Calculated properties

[r2SCAN+rVV10] Hf2ZnN [P63/mmc]: cell volume (Z = 2) = 123.0 Å³
[r²SCAN] Ba2FeNbO6 (BFN) [P4/mmm] (remark: not the ground state): cell volume = 134.4 Å³, number of atoms in the cell = 10, volume per atom = 13.44 Å³
[PET-OMat-S (machine-learned potential)] CuRb2AsCl6 [P-3m1]: cell volume = 278.1 Å³, number of atoms in the cell = 10
[HSE] Sn2OFBr [Cmme]: cell volume (20 atoms) = 413.0 Å³